Calculated properties

Q: What does GW (G0W0 from HSE06) give for wurtzite InSb?
A: The computed energy band gap is 0.39 eV.
When InSb (sphalerite, F-43m) is measured, the band gap is 0.17 eV (300 K, direct).